GGA-PBEsol predicts that N4Nb3Ta (space group R-3m) has a conventional cell volume (hexagonal axes, 24 atoms) of 252.1 Å³.

PET-OMat-S (machine-learned potential) predicts that rock-salt SrSe (space group Fm-3m) has a conventional cell volume of 250.6 Å³ and a number of formula units Z of 4.

PET-OMAD-S+D3(BJ) (machine-learned potential) gives Cs4Te5Se (space group Cm) a cell volume of 764.9 Å³ and a number of atoms in the cell of 20.

PET-OMat-S (machine-learned potential) predicts that CdMnO7V2 (space group C2) has a conventional cell volume (Z = 2) of 311.5 Å³.

r2SCAN meta-GGA predicts that In3MgPd6 (space group P2_1/m) has a conventional cell volume (20 atoms) of 330.6 Å³ and a volume per atom of 16.53 Å³.

r2SCAN+rVV10 predicts that TlTe4 (space group I4/mmm) has a cell volume (Z = 2) of 355.0 Å³.

r2SCAN meta-GGA predicts that CdLiPS3 (space group Cc) has a conventional cell volume of 507.1 Å³ and a number of atoms in the cell of 24.

optB86b-vdW predicts that perovskite BaS3Zr (space group Pnma) has a cell volume (Z = 4) of 494.4 Å³.

GGA-PBEsol gives Ga2N5PSi2Sr2 (space group P1) a conventional cell volume of 168.9 Å³ and a number of atoms in the cell of 12.

r2SCAN meta-GGA gives Hg2MgSe4Zn (space group R3m) a unit cell volume (hexagonal axes) of 646.9 Å³ and a number of formula units Z of 3.

r2SCANh gives CuO3Pd (space group Cmmm) a unit cell volume of 209.0 Å³ and a number of formula units Z of 4.

EAM (force field) gives PdTi4 (space group I4/mmm) (remark: doubtful: it relaxed to a cell whose proportions differ from the given one's by over 8%) a volume of the unit cell (Z = 2) of 174.4 Å³.

DFT-LDA predicts that PrFe4P12 (space group Im-3) has a volume of the conventional unit cell (34 atoms) of 454.9 Å³.

HSEsol predicts that MoSiTa2 (space group Ama2) has a volume of the conventional unit cell (16 atoms) of 247.9 Å³.

r2SCAN+D3(BJ) predicts that AsCsP2Zn4 (space group P4/mmm) has a volume of the unit cell of 172.4 Å³ and a number of formula units Z of 1.

r2SCAN meta-GGA predicts that Cu2AuGe (space group Pmma) has a unit cell volume of 1266 Å³ and a number of atoms in the cell of 80.

GGA-PBEsol predicts that Co6Hf4Mg3Zn (space group Pm) has a unit-cell volume of 215.6 Å³ and a number of atoms in the cell of 14.

N12 predicts that UNi2B2C (space group I4/mmm) has a unit cell volume of 125.2 Å³ and a number of atoms in the cell of 12.

HSE06 hybrid DFT gives Mo13Ti3 (space group Amm2) a unit cell volume of 492.7 Å³ and a number of atoms in the cell of 32.

GGA-PBE predicts that ScInAl2O6 (space group R3) has a volume of the unit cell (hexagonal axes, 30 atoms) of 310.1 Å³.

HSE06 hybrid DFT gives Ga2LuAlS6 (space group R3) a unit cell volume (hexagonal axes, 30 atoms) of 585.2 Å³ and a volume per atom of 19.51 Å³.

r2SCAN+U predicts that FeGaAl2O6 (space group R3) has a unit cell volume (hexagonal axes, Z = 3) of 275.1 Å³ and a volume per atom of 9.170 Å³.

HSE06 hybrid DFT predicts that Al4InN4Sb (space group I-4) has a unit cell volume (20 atoms) of 278.4 Å³.

r2SCAN+U gives CaCu3Ni2O12W2 (space group Pn-3) a volume of the unit cell (40 atoms) of 416.0 Å³ and a volume per atom of 10.40 Å³.

B3LYP gives ErSi (space group Cmcm) a unit cell volume of 170.9 Å³, a number of formula units Z of 4 and a volume per atom of 21.36 Å³.

HSE06 hybrid DFT gives AlBaIO6 (space group P312) a cell volume V (9 atoms) of 129.1 Å³ and a volume per atom of 14.34 Å³.

GGA-PBEsol predicts that CuLiO2 (space group P3m1) has a unit cell volume (4 atoms) of 37.59 Å³.

r2SCAN meta-GGA predicts that B2Ru5W2Zn (space group P4/mbm) has a unit-cell volume of 247.0 Å³, a number of formula units Z of 2 and a volume per atom of 12.35 Å³.

r2SCAN meta-GGA predicts that Cu6NiSn (space group Pmmn) has a cell volume of 1022 Å³ and a number of formula units Z of 10.

r2SCAN meta-GGA predicts that F6TlU (space group R-3) has a cell volume V (hexagonal axes) of 412.5 Å³ and a number of formula units Z of 3.

r2SCAN+rVV10 gives AmSe3Tl3 (space group P2_1/m) a unit-cell volume (Z = 2) of 450.2 Å³ and a volume per atom of 32.16 Å³.

r2SCAN meta-GGA predicts that O20Sc3Ta3Ti4 (space group Cmmm) has a unit cell volume (Z = 2) of 674.4 Å³.